When hexagonal Sc3NaS4 (P63mc, No. 186) is calculated with r2SCAN+rVV10, the width of the energy window where the principal components of Re ε differ in sign is 0.26 eV, the C* is 23, the lightness index L* is 45, the CIE a* is 23, the CIELAB yellow-blue coordinate b* is 4 and the lowest plasma energy Ep over electric-field directions is 1.12 eV.